Calculated properties

DFT (r2SCAN) predicts that La$_2$BiSbO$_4$Te$_2$ (No. 38) has a unit cell volume (Z = 2) of 416.3 Å³.
r2SCAN+rVV10 gives double perovskite Cs$_2$NaScCl$_6$ (No. 225) a unit cell volume of 1127 Å³, a number of atoms in the cell of 40 and a volume per atom of 28.17 Å³.
DFT (r2SCAN) gives LaRu$_2$Al$_2$B (No. 123) a unit cell volume (6 atoms) of 100.8 Å³ and a volume per atom of 16.80 Å³.
MS2 predicts that fluorite-type CoSi$_2$ has a unit cell volume (Z = 4) of 150.6 Å³ and a volume per atom of 12.55 Å³.
r2SCAN+rVV10 predicts that Ni has a unit cell volume (4 atoms) of 41.64 Å³.
r2SCAN+SOC predicts that Ta$_2$NbC$_3$ (No. 129) has a unit cell volume (12 atoms) of 133.9 Å³.
r2SCAN+rVV10 gives Bi$_2$TcO$_5$ (No. 130) a unit cell volume (32 atoms) of 463.0 Å³.
r2SCAN+rVV10 gives HgP$_2$ (No. 33) a unit cell volume (12 atoms) of 272.8 Å³.
HSE06+D3 predicts that C$_9$H$_4$ClN$_3$S$_2$ (No. 14) has a unit cell volume of 1007 Å³ and a number of formula units Z of 4.
DFT (r2SCAN) gives Zr$_6$MoZn$_5$ (No. 65) a unit cell volume of 443.0 Å³ and a number of atoms in the cell of 24.
optB88-vdW gives Ge$_4$Si$_3$C (No. 156) a unit cell volume (Z = 1) of 159.0 Å³.
PET-OMat-S (machine-learned potential) predicts that VMoSi (No. 62) has a unit cell volume of 172.3 Å³ and a number of atoms in the cell of 12.